DFT results

r²SCAN with HSE06 band edges run on Ga27As26N [P1] finished: p-type pinning energy E_pin(p) − E_VBM = -0.75 eV, n-type pinning energy below the conduction band minimum = 0.00 eV
r²SCAN with HSE06 band edges run on GaInN₂ [Pmc2₁, no. 26] finished: p-type pinning energy E_pin(p) − E_VBM = 0.03 eV, n-type pinning energy below the conduction band minimum = -2.01 eV